Simulation summary

* MgTiO3 (Pnma), on the lattice of MgSiO3: LDA calculated smallest valence-to-conduction band gap at the same k-point 2.535 eV [measured: unstrained MgTiO3 (geikielite, R-3): band gap = 3.7 eV]
* monoclinic Li2Co(SO4)2, at 600 K: r2SCAN+U heat-carrier mean free path (median) 6.1 nm, median group velocity of heat-carrying phonons 2.9 km/s, median relaxation time τ of the heat carriers 1.8 ps
* BiFe0.625Al0.375O3 (R3c, no. 161), chemically disordered alloy: HSE calculated energy gap 3.4 eV
* cubic NbN(100) covered by cubic PrHg(100): r2SCAN+rVV10 work of separation (WoS) 1.94 J/m2, shortest interatomic distance across the interface 2.46 Å
* monoclinic Ta11Al4 (P2/m, no. 10): r²SCAN magnetic moment per atom 0.0 μB/atom
* triclinic FrSb2Se4 (P-1, no. 2), Mössbauer hyperfine parameters of 121Sb: r2SCAN+rVV10 average isomer shift relative to InSb -4.93 mm/s
* NbVB2 (Amm2): r²SCAN d_NN(B–B) 1.82 Å, NN V–B separation 2.29 Å, NN Nb–B separation 2.35 Å
* hexagonal NaBrF2 (P63/mmc, no. 194): r2SCAN+D3(BJ) lowest zone-center optical phonon frequency (negative if imaginary) -46.67 cm-1, relative permittivity ε_r (electronic contribution, averaged over directions) 2.385, long-wavelength refractive index n_∞ averaged over polarisation directions 1.544
* monoclinic K3RuCl6 (P21/c, no. 14): r2SCAN+rVV10 energy above the convex hull 23 meV per atom, atomisation energy per atom 3.44 eV per atom, ρ 2.65 g/cm^3
* trigonal Sn2Bi2STe4 (P-3m1, no. 164): r2SCAN-L (remark: doubtful: it includes the strain energy of another functional's geometry) E_form -0.3 eV per atom
* tetragonal AgMg2AlTe4 (I-42m, no. 121): r2SCAN+rVV10 slope of E_g versus pressure 89.9 meV/GPa, calculated hydrostatic deformation potential of the gap (dE_g/dlnV) -3.90 eV, calculated rate of change of the minimum vertical gap with the natural logarithm of volume -3.90 eV, hydrostatic bulk modulus 43.4 GPa
* monoclinic NH4BAsO4F (Cc, no. 9): r2SCAN+rVV10 vib. free energy (50 K) 174 meV per atom, vib. free energy (100 K) 173 meV per atom, vib. free energy (200 K) 168 meV per atom, vib. free energy (298 K) 157 meV per atom, vib. free energy (600 K) 101 meV per atom, vib. free energy (1000 K) -16 meV per atom
* orthorhombic GaAl2N3 (Cmc21, no. 36): derived from r2SCAN and from AFQMC on cohesion (with the RPA's size correction) volumetric cohesive energy from auxiliary-field quantum Monte Carlo 0.5066 eV/Å³
* monoclinic Cr2PaSe6 (C2/m, no. 12): r2SCAN+rVV10 average Cr Bader charge 1.21 e, average Pa Bader charge 2.13 e, average Se Bader charge -0.76 e
* monoclinic ZnGeAs2 (C2, no. 5): optB88-vdW calculated energy gap 0.0 eV [measured: ZnGeAs2 (chalcopyrite, I-42d): band gap = 1.15 eV (300 K)]
* C7H6AgN5 (P21/c): r2SCAN+rVV10 electron effective mass m* 1.60 m_0
* hexagonal Hf5CuSn3 (P63/mcm, no. 193): r²SCAN E_form -0.4 eV per atom
* tetragonal Si5H8Cl4 (I-4, no. 82): r2SCAN+rVV10 shifted to the HSE06 gap photon energy hν at the 1 per micron onset of direct absorption 4.71 eV, calculated absorption onset energy minus bandgap 0.04 eV, photon energy hν at the 10 per micron onset of direct absorption 5.33 eV, α at 589 nm (direct transitions only) 0.00 per μm, ideal solar cell efficiency for a 0.5 μm thick absorber with direct absorption only 0.0 %
* Ti2Ni8IrPtAl4 (Pmmm): r²SCAN shear modulus G 95 GPa, elastic modulus 247 GPa
* tetragonal RhCu2In (P4/mmm, no. 123): GGA-PBEsol ρ_0λ averaged over transport directions 16.20 10⁻¹⁶ Ω m², in-plane ρλ product 13.88 10⁻¹⁶ Ω m², c-axis resistivity scaling figure of merit (ρ_0λ) 24.31 10⁻¹⁶ Ω m², isotropic Poisson ratio (VRH) 0.314, v_L (polycrystal) 5.032 km/s, transverse elastic wave velocity in the polycrystal 2.622 km/s
* cubic BaZrO3(100) covered by orthorhombic Ru5Si3(010): r2SCAN+rVV10 (remark: this method failed a lab check: work of separation) work of separation (WoS) 1.84 J/m2
* rhombohedral ZnMoF6 (11-20) surface (R-3, no. 148), 13.0 Å film: HSE E_vac − E_CBM 5.9 eV
* tetragonal YRe2Ga2C (P4/mmm, no. 123): MACE-MPA-0 (machine-learned potential) lowest zone-center optical phonon frequency (negative if imaginary) 50.63 cm-1
* Bi4Ti3O12 (Pc), at 300 K: r²SCAN third-order force as a percentage of the second-order force for classical thermal displacements 14, four-phonon share of heat-carrying phonon scattering in per cent 20, off-diagonal contribution to lattice thermal conductivity in percent 64